Compound, Space group, Theory, Result
AsGaO₂S, "P4mm, #99", MACE-MPA-0 (machine-learned potential), cell volume 72.10 Å³; number of atoms in the cell 5
BFO₃Si, "P2₁, #4", r2SCAN+rVV10, cell volume (Z = 2) 125.2 Å³